DFT results

Compound; Space group; Functional; Remark; Result
NbMoS4; P-6m2, No. 187; GFN1-xTB (tight binding); -; "unit cell volume 102.2 Å³; number of formula units Z 1"
HfGaGe; Cmcm, No. 63; r²SCAN; -; unit cell volume (Z = 4) 211.8 Å³
MnNiZn6; I4/mmm, No. 139; PET-OMat-S (machine-learned potential); doubtful; "unit cell volume 210.2 Å³; number of atoms in the cell 16"
TiSiN2O; P2_1, No. 4; PET-OMat-S (machine-learned potential); -; "unit cell volume 142.0 Å³; number of atoms in the cell 10; volume per atom 14.20 Å³"
WMnFeGa; F-43m, No. 216; WC; -; unit cell volume (Z = 4) 198.4 Å³
BaSrHfZrO6; Pmmm; GGA-PBEsol; -; "unit cell volume 142.6 Å³; number of formula units Z 1"
Y4CoSi2; P-6, No. 174; r²SCAN; -; "unit cell volume (63 atoms) 1457 Å³; volume per atom 23.12 Å³"
AgPO3 (silver(I) metaphosphate); R3m, No. 160; WC; -; "unit cell volume (hexagonal axes, Z = 3) 202.2 Å³; volume per atom 13.48 Å³"
Cu3O4; I4_1/amd, No. 141; DFT-LDA; -; "unit cell volume 273.6 Å³; number of atoms in the cell 28"
NiAuIn2; Fm-3m; r²SCAN+rVV10; -; unit cell volume (16 atoms) 276.5 Å³
AlCrGeSe5; P2_1/c, No. 14; r²SCAN+rVV10; -; unit cell volume (Z = 4) 833.3 Å³
NiGe2 (nickel digermanide); Pnnm, No. 58; PET-OMat-S (machine-learned potential); -; "unit cell volume 94.74 Å³; number of atoms in the cell 6; volume per atom 15.79 Å³"